Simulation summary

Crystal & Symmetry & Functional & Result \\
\hline
orthorhombic VMnB3 & Cmcm & DFT-PBE & unit cell volume 160.8 Å³; number of formula units Z 4 \\
tetragonal AgZn2GaTe4 & I-42m & DFT (LDA) & unit cell volume (16 atoms) 446.9 Å³ \\